DFT results

At the PET-OMat-S (machine-learned potential) level, mercury at the aluminum position in AlCuPt$_{2}$ (P4/mmm, No. 123) (1 in 8) shows a substitution energy of 2.72 eV.

At the DFT-PBEsol level, ordered Hf$_{0.5}$Zr$_{0.5}$Si (Amm2, No. 38) (on the lattice of HfZrGa2) shows a calculated band-gap energy of 0.00 eV.

At the HSEsol level, RbLiMg5Zn2Te8 (Cm) shows a calculated band-gap energy of 2.64 eV.

According to DFT-HSE06, fluorine at the sulfur position in 1T-ZrS$_{2}$ (remark: further charges may be stable) has a (0/1+) thermodynamic transition level above the valence band edge of 1.69 eV and a (0/1+) thermodynamic transition level below the conduction band edge of 0.02 eV.

According to DD-RSH-CAM, LiKO (Cmce, No. 64) (+1.5% shear strain between [100] and [010]) has a calculated lowest direct band-gap energy E$_{dir}$ of 6.240 eV.

At the DD-RSH-CAM level, zinc on the titanium site in ZnTiB$_{2}$O$_{6}$ (P2$_{1}$/c, No. 14) (remark: further charges may be stable) shows a (2−/1−) thermodynamic transition level above the valence band edge of 2.32 eV and a (2−/1−) thermodynamic transition level below the conduction band edge of 3.63 eV.

At the DFT-r2SCAN level, NbScO$_{4}$ (Pnc2, No. 30) (at 600 K) shows a 50% thermal conductivity accumulation frequency at 100 nm grain size of 95 1/cm and a 90% thermal conductivity accumulation frequency at 100 nm grain size of 295 1/cm.

At the r2SCAN+rVV10 level, Tl(0001) in contact with Re-ended ReB$_{2}$(0001) (rhenium diboride type) shows a W$_{sep}$ of 2.17 J/m^2, an interfacial work of adhesion (bounded above by 2γ of the metal) of 0.94 J/m^2, a contact angle (CA) of 0 ° and an interface spacing of 2.52 angstrom.

At the r2SCAN+rVV10 level, BiRaRb (P6$_{3}$/mmc, No. 194) shows an E$_{f}$ of -0.85 eV/atom.

According to PET-OMat-S+D3(BJ) (machine-learned potential), Au$_{3}$RbSe$_{2}$ (P$\bar{3}$m1, No. 164) (remark: doubtful: it relaxed to a cell whose proportions differ from the given one's by over 8%) has an E$_{f}$ of -0.36 eV/atom.

At the DFT-r2SCAN level, Ag$_{2}$CuPd$_{3}$ (P$\bar{3}$m1, No. 164) shows a mean Bader atomic volume of palladium of 16.0 Å³, a mean Bader atomic volume of copper of 11.8 Å³ and a mean Bader atomic volume of silver of 15.4 Å³.

According to DFT-r2SCAN, Co$_{2}$LaB$_{2}$ (I4/mmm, No. 139) has a modulus of elasticity in shear of 87.4 GPa, a modulus of elasticity of 218 GPa, a transverse contraction ratio of 0.25, a crystal density of 7.01 g/cm3, a bulk modulus B of 141 GPa and a universal anisotropy index A^U of 0.48.

At the r2SCAN+rVV10 level, Tl2Sr3I8 (C2/m) shows a calculated minimum direct energy gap of 4.07 eV and a calculated E$_{g}$ (with SOC) of 3.41 eV.

According to DFT-r2SCAN, the (1 0 0) face of PdAsSe (P2$_{1}$3, No. 198) (AsSe termination above Pd) has a surface relaxation Δz of the outer Se atoms (relative to the slab center, outward positive) of 0.03 angstrom and a surface relaxation Δz of the outer As atoms (relative to the slab center, outward positive) of -0.02 angstrom.

According to DFT-r2SCAN, Zn$_{5}$Pt$_{6}$Sc (Cmmm, No. 65) has a width of the photon-energy range with hyperbolic dispersion of 0.00 eV and an interband ε$_{2}$ averaged over 800–2500 nm of 27.

According to DFT-r2SCAN, PtNiGeSi (Pmn2$_{1}$, No. 31) has a crystal density of 10.30 g/cm3, a decomposition energy ΔE$_{d}$ (compound minus competing phases) of 30 meV per atom, a cohesive energy per atom of 5.19 eV/atom and a DOS(E$_{F}$) of 0.30 per eV per atom.